Within r²SCAN+rVV10, MoAs$_2$Te$_2$ (P6$_3$/mmc, hexagonal) is found to have a unit cell volume (Z = 2) of 262.3 Å³.
Within PBE, CsPO$_3$ (Cmc2$_1$, orthorhombic) is found to have a cell volume (20 atoms) of 418.8 Å³.